First-principles data

With r²SCAN, we obtain for magnesium rhodium silicide (MgRhSi) (Pnma, #62) a unit cell volume of 183.7 Å³, a number of atoms in the cell of 12 and a volume per atom of 15.31 Å³.
Calculations on AlInNSb (P3m1, #156) with GGA-PBEsol yield a cell volume V of 85.14 Å³ and a number of atoms in the cell of 4.
With SevenNet-0 (machine-learned potential), we obtain for titanium yttrium oxide (TiYO3) (P3m1, #156) (remark: doubtful: it relaxed to a cell whose proportions differ from the given one's by over 8%) a conventional cell volume (Z = 1) of 64.91 Å³.
With r²SCAN, we obtain for Li4Cu3O6 (Cm) a cell volume (Z = 4) of 526.8 Å³.
Calculations on Pb2Se3S (Fmm2, #42) with PET-MAD-S 1.6 (machine-learned potential) yield a unit cell volume of 637.6 Å³, a number of formula units Z of 4 and a volume per atom of 26.57 Å³.
Calculations on GeSiH2Cl6 (P3, #143) with r2SCAN+rVV10 yield a unit cell volume (10 atoms) of 251.1 Å³ and a volume per atom of 25.11 Å³.
With r²SCAN, we obtain for hafnium niobium nitride (Hf4NbN5) (I4/mmm, #139) a unit cell volume of 227.1 Å³, a number of formula units Z of 2 and a volume per atom of 11.35 Å³.
With GGA-PBEsol, we obtain for SnPb3Te2Se2 (C2/m, #12) a volume of the conventional unit cell of 484.4 Å³ and a number of atoms in the cell of 16.
Calculations on MoW5Pt2 (C2/m) with GGA-PBEsol yield a volume of the unit cell of 247.9 Å³ and a number of formula units Z of 2.
Calculations on cesium americium chloride (CsAmCl3) (P4/mbm, #127) with r2SCAN+rVV10 yield a unit cell volume (10 atoms) of 340.2 Å³.
Calculations on potassium gold hydride (KAuH3) (Cmmm, #65) with r2SCAN+rVV10 yield a conventional cell volume of 282.4 Å³ and a number of atoms in the cell of 20.
Calculations on Pb2PH (P3m1, #156) with GGA-PBEsol yield a cell volume (Z = 1) of 90.62 Å³.